Calculated properties

Compound	Space group	Method	Remark	Enthalpy of formation [eV/atom]
Sc2InAl2N5	R-3m, rhombohedral	DFT (LDA)	doubtful: it includes the strain energy of another functional's geometry	-1.48
K2Pu2Cl7	Cmmm, orthorhombic	r²SCAN+U	-	-2.36